Simulation summary

crystal; space group; system; functional; remark; result
marcasite-type FeP2; Pnnm; electrons; r2SCAN with spin–orbit coupling; The undoped crystal's own electrons and holes change the coefficient by 10 μV/K or more up to 10¹⁸ per cm³ at 600 K and up to 10²⁰ at 900 K, and the second set's often at heavier doping and lower temperature too. Those values hang on the gap, and on giving electrons and holes the same relaxation time. r2SCAN usually makes a gap too narrow. HSE06 gives these bands a gap of 1.54 eV; "Seebeck coefficient at 900 K (doping 1e+18 per cm³) -191 μV/K; Seebeck coefficient at 900 K (doping 1e+19 per cm³) -276 μV/K; Seebeck coefficient at 900 K (doping 1e+20 per cm³) -344 μV/K; Seebeck coefficient at 900 K (doping 1e+21 per cm³) -179 μV/K"
C2H18N8O8P2; P-1; holes; r2SCAN with spin–orbit coupling; -; "Seebeck coefficient at 900 K (doping 1e+18 per cm³) 748 μV/K; Seebeck coefficient at 900 K (doping 1e+19 per cm³) 550 μV/K; Seebeck coefficient at 900 K (doping 1e+20 per cm³) 351 μV/K; Seebeck coefficient at 900 K (doping 1e+21 per cm³) 148 μV/K"
Ca3Zr2O7; Cmcm; holes in the valence band; HSE06 with spin–orbit coupling; -; "Seebeck coefficient at 900 K (doping 1e+18 per cm³) 820 μV/K; Seebeck coefficient at 900 K (doping 1e+19 per cm³) 622 μV/K; Seebeck coefficient at 900 K (doping 1e+20 per cm³) 424 μV/K; Seebeck coefficient at 900 K (doping 1e+21 per cm³) 233 μV/K"
Mg4Se3S; Pmn21; electrons; HSE06 with spin–orbit coupling; -; "Seebeck coefficient at 900 K (doping 1e+18 per cm³) -445 μV/K; Seebeck coefficient at 900 K (doping 1e+19 per cm³) -252 μV/K; Seebeck coefficient at 900 K (doping 1e+20 per cm³) -94 μV/K"
LaZnSn; P63/mmc; holes; r2SCAN with spin–orbit coupling; The undoped crystal's own electrons and holes change the coefficient by 10 μV/K or more up to 10²⁰ per cm³ at 300 K, up to 10²¹ at 600 K and up to 10²¹ at 900 K, and the second set's often at heavier doping and lower temperature too. Those values, of which some even have their sign reversed, hang on the overlap, and on giving electrons and holes the same relaxation time. r2SCAN can close a real gap. HSE06 gives these bands no gap; "Seebeck coefficient at 900 K (doping 1e+18 per cm³) -43 μV/K; Seebeck coefficient at 900 K (doping 1e+19 per cm³) -43 μV/K; Seebeck coefficient at 900 K (doping 1e+20 per cm³) -41 μV/K; Seebeck coefficient at 900 K (doping 1e+21 per cm³) 10 μV/K"
Nb3Ru5B2; P4/mbm; holes in the valence band; r2SCAN with spin–orbit coupling; The undoped crystal's own electrons and holes change the coefficient by 10 μV/K or more up to 10²¹ per cm³ at 300 K, up to 10²¹ at 600 K and up to 10²¹ at 900 K, and the second set's often at heavier doping and lower temperature too. Those values hang on the overlap, and on giving electrons and holes the same relaxation time. r2SCAN can close a real gap; "Seebeck coefficient at 900 K (doping 1e+18 per cm³) 5 μV/K; Seebeck coefficient at 900 K (doping 1e+19 per cm³) 5 μV/K; Seebeck coefficient at 900 K (doping 1e+20 per cm³) 5 μV/K; Seebeck coefficient at 900 K (doping 1e+21 per cm³) 6 μV/K"
Ag2MgSiS4; I-4; holes in the valence band; r2SCAN with spin–orbit coupling; -; "Seebeck coefficient at 900 K (doping 1e+18 per cm³) 790 μV/K; Seebeck coefficient at 900 K (doping 1e+19 per cm³) 592 μV/K; Seebeck coefficient at 900 K (doping 1e+20 per cm³) 394 μV/K; Seebeck coefficient at 900 K (doping 1e+21 per cm³) 199 μV/K"
UH12C8O6; P-1; holes in the valence band; HSE06 with spin–orbit coupling; -; "Seebeck coefficient at 900 K (doping 1e+18 per cm³) 771 μV/K; Seebeck coefficient at 900 K (doping 1e+19 per cm³) 572 μV/K; Seebeck coefficient at 900 K (doping 1e+20 per cm³) 374 μV/K; Seebeck coefficient at 900 K (doping 1e+21 per cm³) 172 μV/K"
Ca4AsNSe; I4mm; holes in the valence band; r2SCAN with spin–orbit coupling; -; "Seebeck coefficient at 900 K (doping 1e+18 per cm³) 648 μV/K; Seebeck coefficient at 900 K (doping 1e+19 per cm³) 452 μV/K; Seebeck coefficient at 900 K (doping 1e+20 per cm³) 262 μV/K; Seebeck coefficient at 900 K (doping 1e+21 per cm³) 111 μV/K"
α-zinc orthovanadate; -; holes in the valence band; r2SCAN with spin–orbit coupling; -; "Seebeck coefficient at 900 K (doping 1e+18 per cm³) 789 μV/K; Seebeck coefficient at 900 K (doping 1e+19 per cm³) 591 μV/K; Seebeck coefficient at 900 K (doping 1e+20 per cm³) 394 μV/K; Seebeck coefficient at 900 K (doping 1e+21 per cm³) 208 μV/K"
RbLi2(BH4)3; P6222; electrons; HSE06 with spin–orbit coupling; -; "Seebeck coefficient at 900 K (doping 1e+18 per cm³) -552 μV/K; Seebeck coefficient at 900 K (doping 1e+19 per cm³) -354 μV/K; Seebeck coefficient at 900 K (doping 1e+20 per cm³) -170 μV/K; Seebeck coefficient at 900 K (doping 1e+21 per cm³) -47 μV/K"
HoHO; F-43m; holes; r2SCAN with spin–orbit coupling; -; "Seebeck coefficient at 900 K (doping 1e+18 per cm³) 883 μV/K; Seebeck coefficient at 900 K (doping 1e+19 per cm³) 685 μV/K; Seebeck coefficient at 900 K (doping 1e+20 per cm³) 486 μV/K; Seebeck coefficient at 900 K (doping 1e+21 per cm³) 288 μV/K"
Zn2Al2S5; P2_1; holes in the valence band; r2SCAN with spin–orbit coupling; -; "Seebeck coefficient at 900 K (doping 1e+18 per cm³) 768 μV/K; Seebeck coefficient at 900 K (doping 1e+19 per cm³) 570 μV/K; Seebeck coefficient at 900 K (doping 1e+20 per cm³) 373 μV/K; Seebeck coefficient at 900 K (doping 1e+21 per cm³) 187 μV/K"
zinc germanate; R-3; free carriers (electrons); HSE06 with spin–orbit coupling; -; "Seebeck coefficient at 900 K (doping 1e+18 per cm³) -494 μV/K; Seebeck coefficient at 900 K (doping 1e+19 per cm³) -298 μV/K; Seebeck coefficient at 900 K (doping 1e+20 per cm³) -125 μV/K"
Sm4O4Se3; Amm2; electrons; HSE06 hybrid DFT; -; "Seebeck coefficient at 900 K (doping 1e+18 per cm³) -632 μV/K; Seebeck coefficient at 900 K (doping 1e+19 per cm³) -434 μV/K; Seebeck coefficient at 900 K (doping 1e+20 per cm³) -244 μV/K; Seebeck coefficient at 900 K (doping 1e+21 per cm³) -83 μV/K"
Y(SeO4)F; C2/m; electrons; HSE06 with spin–orbit coupling; -; "Seebeck coefficient at 900 K (doping 1e+18 per cm³) -687 μV/K; Seebeck coefficient at 900 K (doping 1e+19 per cm³) -489 μV/K; Seebeck coefficient at 900 K (doping 1e+20 per cm³) -298 μV/K; Seebeck coefficient at 900 K (doping 1e+21 per cm³) -136 μV/K"
Na3LiP2O7; C222_1; holes in the valence band; r2SCAN with spin–orbit coupling; The holes are so heavy that they may hop rather than move in bands, which the calculation assumes; "Seebeck coefficient at 900 K (doping 1e+18 per cm³) 859 μV/K; Seebeck coefficient at 900 K (doping 1e+19 per cm³) 660 μV/K; Seebeck coefficient at 900 K (doping 1e+20 per cm³) 462 μV/K; Seebeck coefficient at 900 K (doping 1e+21 per cm³) 264 μV/K"
Y4Te3Se2S2; C2/m; free carriers (electrons); HSE06 with spin–orbit coupling; -; "Seebeck coefficient at 900 K (doping 1e+18 per cm³) -697 μV/K; Seebeck coefficient at 900 K (doping 1e+19 per cm³) -500 μV/K; Seebeck coefficient at 900 K (doping 1e+20 per cm³) -306 μV/K; Seebeck coefficient at 900 K (doping 1e+21 per cm³) -122 μV/K"
WAl5; P6322; electrons; HSE06 with spin–orbit coupling; -; "Seebeck coefficient at 900 K (doping 1e+20 per cm³) -2 μV/K; Seebeck coefficient at 900 K (doping 1e+21 per cm³) -3 μV/K"
ScSi4B18C; C2/m; free carriers (electrons); r2SCAN with spin–orbit coupling; The undoped crystal's own electrons and holes change the coefficient by 10 μV/K or more up to 10¹⁸ per cm³ at 900 K, and the second set's often at heavier doping and lower temperature too. Those values hang on the gap, and on giving electrons and holes the same relaxation time. r2SCAN usually makes a gap too narrow; "Seebeck coefficient at 900 K (doping 1e+18 per cm³) -562 μV/K; Seebeck coefficient at 900 K (doping 1e+19 per cm³) -488 μV/K; Seebeck coefficient at 900 K (doping 1e+20 per cm³) -300 μV/K; Seebeck coefficient at 900 K (doping 1e+21 per cm³) -141 μV/K"
In2Ga3As3S3; Pmm2; free carriers (electrons); HSE06 with spin–orbit coupling; -; "Seebeck coefficient at 900 K (doping 1e+18 per cm³) -396 μV/K; Seebeck coefficient at 900 K (doping 1e+19 per cm³) -211 μV/K; Seebeck coefficient at 900 K (doping 1e+20 per cm³) -101 μV/K"
BaVO3Cl; Pnma; electrons; HSE06 with spin–orbit coupling; -; "Seebeck coefficient at 900 K (doping 1e+18 per cm³) -750 μV/K; Seebeck coefficient at 900 K (doping 1e+19 per cm³) -551 μV/K; Seebeck coefficient at 900 K (doping 1e+20 per cm³) -353 μV/K; Seebeck coefficient at 900 K (doping 1e+21 per cm³) -155 μV/K"
Cu2HgGeTe2S2; Fmm2; free carriers (electrons); r2SCAN with spin–orbit coupling; The undoped crystal's own electrons and holes change the coefficient by 10 μV/K or more up to 10¹⁹ per cm³ at 300 K, up to 10¹⁹ at 600 K and up to 10²⁰ at 900 K, and the second set's often at heavier doping and lower temperature too. Those values hang on the overlap, and on giving electrons and holes the same relaxation time. r2SCAN can close a real gap. HSE06 gives these bands a gap of 0.40 eV; "Seebeck coefficient at 900 K (doping 1e+18 per cm³) -29 μV/K; Seebeck coefficient at 900 K (doping 1e+19 per cm³) -37 μV/K; Seebeck coefficient at 900 K (doping 1e+20 per cm³) -86 μV/K"
DyAuPb; F-43m; holes in the valence band; r2SCAN with spin–orbit coupling; The undoped crystal's own electrons and holes change the coefficient by 10 μV/K or more up to 10²⁰ per cm³ at 300 K, up to 10²⁰ at 600 K and up to 10²⁰ at 900 K, and the second set's often at heavier doping and lower temperature too. Those values, of which some even have their sign reversed, hang on the overlap, and on giving electrons and holes the same relaxation time. r2SCAN can close a real gap. In the DFT code and without spin-orbit coupling, HSE06 gives these bands no gap; "Seebeck coefficient at 900 K (doping 1e+18 per cm³) -59 μV/K; Seebeck coefficient at 900 K (doping 1e+19 per cm³) -55 μV/K; Seebeck coefficient at 900 K (doping 1e+20 per cm³) -20 μV/K; Seebeck coefficient at 900 K (doping 1e+21 per cm³) 65 μV/K"
Ca2Bi; I4/mmm; free carriers (electrons); r2SCAN with spin–orbit coupling; The undoped crystal's own electrons and holes change the coefficient by 10 μV/K or more up to 10¹⁹ per cm³ at 300 K, up to 10²⁰ at 600 K and up to 10²⁰ at 900 K, and the second set's often at heavier doping and lower temperature too. Those values hang on the gap, and on giving electrons and holes the same relaxation time. r2SCAN usually makes a gap too narrow. HSE06 gives these bands a gap of 0.44 eV; "Seebeck coefficient at 900 K (doping 1e+18 per cm³) -102 μV/K; Seebeck coefficient at 900 K (doping 1e+19 per cm³) -104 μV/K; Seebeck coefficient at 900 K (doping 1e+20 per cm³) -120 μV/K; Seebeck coefficient at 900 K (doping 1e+21 per cm³) -79 μV/K"
Sr2ZnZrS5; Cmc2_1; free carriers (electrons); r2SCAN with spin–orbit coupling; -; "Seebeck coefficient at 900 K (doping 1e+18 per cm³) -622 μV/K; Seebeck coefficient at 900 K (doping 1e+19 per cm³) -430 μV/K; Seebeck coefficient at 900 K (doping 1e+20 per cm³) -234 μV/K; Seebeck coefficient at 900 K (doping 1e+21 per cm³) -60 μV/K"
orthorhombic CaGe2O5; -; free carriers (electrons); r2SCAN with spin–orbit coupling; -; "Seebeck coefficient at 900 K (doping 1e+18 per cm³) -495 μV/K; Seebeck coefficient at 900 K (doping 1e+19 per cm³) -300 μV/K; Seebeck coefficient at 900 K (doping 1e+20 per cm³) -126 μV/K"
Ba2TiS4; Pnma; free carriers (electrons); r2SCAN with spin–orbit coupling; -; "Seebeck coefficient at 900 K (doping 1e+18 per cm³) -731 μV/K; Seebeck coefficient at 900 K (doping 1e+19 per cm³) -533 μV/K; Seebeck coefficient at 900 K (doping 1e+20 per cm³) -338 μV/K; Seebeck coefficient at 900 K (doping 1e+21 per cm³) -162 μV/K"
protoenstatite (magnesium metasilicate); -; holes in the valence band; r2SCAN with spin–orbit coupling; -; "Seebeck coefficient at 900 K (doping 1e+18 per cm³) 788 μV/K; Seebeck coefficient at 900 K (doping 1e+19 per cm³) 590 μV/K; Seebeck coefficient at 900 K (doping 1e+20 per cm³) 391 μV/K; Seebeck coefficient at 900 K (doping 1e+21 per cm³) 191 μV/K"
MgPtAu2O4; P2/m; free carriers (electrons); r2SCAN with spin–orbit coupling; The undoped crystal's own electrons and holes change the coefficient by 10 μV/K or more up to 10¹⁹ per cm³ at 300 K, up to 10²⁰ at 600 K and up to 10²⁰ at 900 K, and the second set's often at heavier doping and lower temperature too. Those values, of which some even have their sign reversed, hang on the gap, and on giving electrons and holes the same relaxation time. r2SCAN usually makes a gap too narrow. HSE06 gives these bands a gap of 0.75 eV; "Seebeck coefficient at 900 K (doping 1e+18 per cm³) 13 μV/K; Seebeck coefficient at 900 K (doping 1e+19 per cm³) -1 μV/K; Seebeck coefficient at 900 K (doping 1e+20 per cm³) -127 μV/K; Seebeck coefficient at 900 K (doping 1e+21 per cm³) -137 μV/K"
chalcopyrite AgAlS2; I-42d; holes; r2SCAN with spin–orbit coupling; -; "Seebeck coefficient at 900 K (doping 1e+18 per cm³) 822 μV/K; Seebeck coefficient at 900 K (doping 1e+19 per cm³) 624 μV/K; Seebeck coefficient at 900 K (doping 1e+20 per cm³) 426 μV/K; Seebeck coefficient at 900 K (doping 1e+21 per cm³) 225 μV/K"
strontium orthogermanate; P2_1/c; free carriers (electrons); HSE06 with spin–orbit coupling; -; "Seebeck coefficient at 900 K (doping 1e+18 per cm³) -518 μV/K; Seebeck coefficient at 900 K (doping 1e+19 per cm³) -322 μV/K; Seebeck coefficient at 900 K (doping 1e+20 per cm³) -144 μV/K"